DFT results

HSE06 + spin-orbit coupling gives holes in AgGa2AsSe2 [I-4m2] a peak τ-scaled power factor σS²/τ at 300 K under the constraint abs(S) ≥ 100 μV K⁻¹ of 8.1 ×10¹⁰ W/(m K² s).

PBEsol+DMFT at 600 K with a fixed double counting, paramagnetic gives Cu6NiAl7Te14 [P-4m2] (double counting: fixed, bands: pbesol, kelvin: 600) a DMFT spectral gap in the paramagnetic state of 0.7 eV, a largest dynamically screened local magnetic moment along a single axis in the paramagnetic phase (DMFT) of 0.90 μB and a maximum root-mean-square z component of the instantaneous local moment in DMFT of 1.02 μB.

r2SCAN with HSE06 band edges predicts that a vacancy on the Si sublattice in La2Ti2SiO9 [C2/m] has a (0/1+) donor level above the valence band of 1.63 eV, a (0/1+) donor level below the conduction band of 2.62 eV, a (1-/0) acceptor level above the valence band of 1.95 eV and a (1-/0) acceptor level below the conduction band of 2.31 eV.

HSE06 + spin-orbit coupling gives holes in SrLaAuTe2Se [Cmcm] a thermopower at 900 K for a doping level of 1e+18 cm⁻³ of 613 μV K⁻¹, a thermopower at 900 K for a doping level of 1e+19 cm⁻³ of 417 μV K⁻¹, a thermopower at 900 K for a doping level of 1e+20 cm⁻³ of 232 μV K⁻¹ and a thermopower at 900 K for a doping level of 1e+21 cm⁻³ of 91 μV K⁻¹.

r2SCAN + spin-orbit coupling gives conduction electrons in CdGeAsP [I2_12_12_1] (remark: The undoped crystal's own electrons and holes change the coefficient by 10 μV/K or more up to 10¹⁸ per cm³ at 900 K, and the second set's often at heavier doping and lower temperature too. Those values hang on the gap, and on giving electrons and holes the same relaxation time. r2SCAN usually makes a gap too narrow. HSE06 gives these bands a gap of 1.07 eV) a thermopower at 900 K for a doping level of 1e+18 cm⁻³ of -305 μV K⁻¹, a thermopower at 900 K for a doping level of 1e+19 cm⁻³ of -166 μV K⁻¹ and a thermopower at 900 K for a doping level of 1e+20 cm⁻³ of -148 μV K⁻¹.

r2SCAN gives YZr2Rh2 [I4/mmm] a DOS at the Fermi level of 0.69 per eV per atom.

r2SCAN with HSE06 band edges predicts that LaSi on Si(001), with segregated Ca (remark: this method failed its lab check) has a Schottky barrier height for electrons of 0.22 eV and a Schottky barrier height for holes of 0.90 eV.

r2SCAN+rVV10 predicts that amorphous Si68Zn32 oxide (remark: a learned potential made the glass) has a mean Born charge of O of -1.67 e, a mean Born charge of Si of 3.18 e and a mean Born charge of Zn of 1.99 e.

r2SCAN+rVV10 predicts that RhBr3 [C2/m] (at 600 K) has a lattice thermal conductivity along the a axis within a single 100 nm grain of 2.7 W/(m·K), a κ_L along b in a single 100 nm grain of 2.6 W/(m·K) and a lattice contribution to the thermal conductivity along c within one grain of size 100 nm of 0.63 W/(m·K).

r2SCAN+U gives iron chromite (FeCr2O4) [I4_1/amd] (T = 300 K) a κ_ph ∥ a of 19 W/(m·K), a b-direction phonon thermal conductivity k_ph of 19 W/(m·K) and a lattice thermal conductivity along [001] of 19 W/(m·K). In experiments on FeCr2O4 (chromite, Fd-3m), the thermal conductivity is 2.52 W/(m K) (polycrystal, 298 K).

r2SCAN+rVV10 predicts that the (01-18) surface of BiScTe3 [R3m] has a γ_surf of 0.47 J/m².

PBEsol predicts that a slab cut parallel to the (110) plane of MgZrZn2 (t ≈ 9 Å, outermost Mg atoms replaced with Li) has a DOS within ~0.2 eV of E_F of 0.643 states/eV per atom.